Calculated properties

SnCs₂OS₂ [C2/m, #12] / hybrid DFT (HSE06) / calculated bandgap 3.50 eV